{"compound": "triclinic C2H6MnO6P2", "space_group": "#2", "method": "r²SCAN+rVV10 shifted to the HSE06 gap", "zero-frequency electronic refractive index": 1.63, "ion-clamped dielectric constant": 2.65, "index of refraction at 589 nm": 1.64, "static electronic birefringence": 0.045, "birefringence value (Δn) at λ = 589 nm": 0.046, "Abbe number V_d": 75}
{"compound": "alpha-Ga4GeO8", "method": "r²SCAN shifted to the HSE06 gap", "zero-frequency electronic refractive index": 1.83, "ion-clamped dielectric constant": 3.35, "index of refraction at 589 nm": 1.86, "static electronic birefringence": 0.044, "birefringence value (Δn) at λ = 589 nm": 0.043, "Abbe number V_d": 47}
{"compound": "tetragonal AuCuCs2H6", "space_group": "#139", "method": "r²SCAN shifted to the HSE06 gap", "zero-frequency electronic refractive index": 2.01, "ion-clamped dielectric constant": 4.04, "index of refraction at 589 nm": 2.16, "static electronic birefringence": 0.276, "birefringence value (Δn) at λ = 589 nm": 0.407, "Abbe number V_d": 7.4}
{"compound": "monoclinic Ag2ZrB2O6", "space_group": "#12", "method": "r²SCAN shifted to the HSE06 gap", "zero-frequency electronic refractive index": 1.93, "ion-clamped dielectric constant": 3.73, "index of refraction at 589 nm": 1.97, "static electronic birefringence": 0.108, "birefringence value (Δn) at λ = 589 nm": 0.119, "Abbe number V_d": 33}
{"compound": "monoclinic VAgTl2Cl6", "space_group": "#12", "method": "r²SCAN+U+rVV10 shifted to the HSE06 gap", "zero-frequency electronic refractive index": 1.97, "ion-clamped dielectric constant": 3.89, "index of refraction at 589 nm": 2.04, "static electronic birefringence": 0.035, "birefringence value (Δn) at λ = 589 nm": 0.056, "direct-transition absorption onset at α = 1 × 10⁴ cm⁻¹ [eV]": 2.72}
{"compound": "triclinic CrCo3La4O12", "space_group": "#2", "method": "r²SCAN+U shifted to the HSE06 gap", "zero-frequency electronic refractive index": 2.35, "ion-clamped dielectric constant": 5.54, "index of refraction at 589 nm": 2.48, "static electronic birefringence": 0.034, "birefringence value (Δn) at λ = 589 nm": 0.041, "direct-transition absorption onset at α = 1 × 10⁴ cm⁻¹ [eV]": 2.82}
{"compound": "orthorhombic TiBeRb2Se4", "space_group": "#70", "method": "r²SCAN+rVV10 shifted to the HSE06 gap", "zero-frequency electronic refractive index": 2.17, "ion-clamped dielectric constant": 4.70, "index of refraction at 589 nm": 2.32, "static electronic birefringence": 0.199, "birefringence value (Δn) at λ = 589 nm": 0.298, "direct-transition absorption onset at α = 1 × 10⁴ cm⁻¹ [eV]": 2.83}
{"compound": "RuAs4", "space_group": "P-1", "method": "r²SCAN shifted to the HSE06 gap", "zero-frequency electronic refractive index": 4.10, "ion-clamped dielectric constant": 16.8, "index of refraction at 589 nm": 5.06, "static electronic birefringence": 0.240, "birefringence value (Δn) at λ = 589 nm": 0.766, "direct-transition absorption onset at α = 1 × 10⁴ cm⁻¹ [eV]": 1.49}
{"compound": "trigonal Zn2MgF6", "space_group": "#162", "method": "r²SCAN shifted to the HSE06 gap", "zero-frequency electronic refractive index": 1.46, "ion-clamped dielectric constant": 2.15, "index of refraction at 589 nm": 1.47, "static electronic birefringence": 0.021, "birefringence value (Δn) at λ = 589 nm": 0.021, "Abbe number V_d": 100}
{"compound": "monoclinic CuLi5S3", "space_group": "#15", "method": "r²SCAN shifted to the HSE06 gap", "zero-frequency electronic refractive index": 2.09, "ion-clamped dielectric constant": 4.37, "index of refraction at 589 nm": 2.17, "static electronic birefringence": 0.039, "birefringence value (Δn) at λ = 589 nm": 0.061, "Abbe number V_d": 19}
{"compound": "orthorhombic TlNa3As2", "space_group": "#72", "method": "r²SCAN+rVV10 shifted to the HSE06 gap", "zero-frequency electronic refractive index": 2.81, "ion-clamped dielectric constant": 7.89, "index of refraction at 589 nm": 3.89, "static electronic birefringence": 0.488, "birefringence value (Δn) at λ = 589 nm": 1.189, "direct-transition absorption onset at α = 1 × 10⁴ cm⁻¹ [eV]": 1.80}
{"compound": "rhombohedral MoLiNa2Cl6", "space_group": "#146", "method": "r²SCAN+U shifted to the HSE06 gap", "zero-frequency electronic refractive index": 1.79, "ion-clamped dielectric constant": 3.20, "index of refraction at 589 nm": 1.83, "static electronic birefringence": 0.002, "birefringence value (Δn) at λ = 589 nm": 0.003, "Abbe number V_d": 27}
{"compound": "orthorhombic BiAgK2", "space_group": "#63", "method": "r²SCAN shifted to the HSE06 gap + SOC", "zero-frequency electronic refractive index": 2.91, "ion-clamped dielectric constant": 8.49, "index of refraction at 589 nm": 3.73, "static electronic birefringence": 0.647, "birefringence value (Δn) at λ = 589 nm": 1.555, "direct-transition absorption onset at α = 1 × 10⁴ cm⁻¹ [eV]": 1.48}
{"compound": "orthorhombic InSr11Sb9", "space_group": "#45", "method": "r²SCAN+rVV10 shifted to the HSE06 gap", "zero-frequency electronic refractive index": 3.27, "ion-clamped dielectric constant": 10.7, "index of refraction at 589 nm": 4.27, "static electronic birefringence": 0.161, "birefringence value (Δn) at λ = 589 nm": 0.663, "direct-transition absorption onset at α = 1 × 10⁴ cm⁻¹ [eV]": 1.56}
{"compound": "triclinic NiGd6Cl10", "space_group": "#2", "method": "r²SCAN+rVV10 shifted to the HSE06 gap", "zero-frequency electronic refractive index": 2.65, "ion-clamped dielectric constant": 7.01, "index of refraction at 589 nm": 1.36, "static electronic birefringence": 0.238, "birefringence value (Δn) at λ = 589 nm": 0.322, "direct-transition absorption onset at α = 1 × 10⁴ cm⁻¹ [eV]": 1.04}
{"compound": "tetragonal RhMn2S4", "space_group": "#91", "method": "r²SCAN shifted to the HSE06 gap", "zero-frequency electronic refractive index": 3.46, "ion-clamped dielectric constant": 11.9, "index of refraction at 589 nm": 3.74, "static electronic birefringence": 0.109, "birefringence value (Δn) at λ = 589 nm": 0.046, "direct-transition absorption onset at α = 1 × 10⁴ cm⁻¹ [eV]": 1.15}